Calculated properties

At the HSE12s level, CuPdPtFe [F-43m, No. 216] shows a computed energy band gap of 0.0 eV.
At the HISS+SOC level, InSb3STe5 [Cm] shows a computed energy band gap of 0.6 eV.
At the HSE level, ordered PbMgS₀.₅Se₁.₅ [P4mm, No. 99] (at 3 GPa) shows a computed energy band gap of 1.4 eV.
At the HSE level, In₅AuSe₈ [C2, No. 5] shows a computed energy band gap of 0.7 eV.
At the r²SCAN level, GaTi₂Ge [P6₃/mmc, No. 194] shows a computed energy band gap of 0.0 eV.
At the HSE level, MnBiO₄ [I4₁/a, No. 88] shows a computed energy band gap of 2.1 eV.
According to r²SCAN, VPd2Au5 [Pbam] has a computed energy band gap of 0.0 eV.
According to HSE, Ga₂InP₃ [C222₁, No. 20] (on the lattice of InGa2As3) has a computed energy band gap of 1.3 eV.
According to HSE, VNiTe₂ [Pmna, No. 53] has a computed energy band gap of 0.3 eV.
At the HSE level, USrRb₂Se₄ [P2/m, No. 10] shows a computed energy band gap of 2.3 eV.
According to r²SCAN, W₃Nb₅ [P4/mmm, No. 123] has a computed energy band gap of 0.0 eV.
At the HSE level, MgNb2C [R-3m] shows a computed energy band gap of 0.0 eV.